First-principles data

Formula  Space group  System  Method  Cubic anharmonicity of the forces at classical thermal amplitudes as a percentage of the harmonic term  100 × τ_4ph⁻¹/τ_total⁻¹ for heat-carrying modes  Coherence contribution to lattice thermal conductivity in percent
triclinic Ca2Mo3O8  P-1  for T = 300 K  r2SCAN+U  17  4  4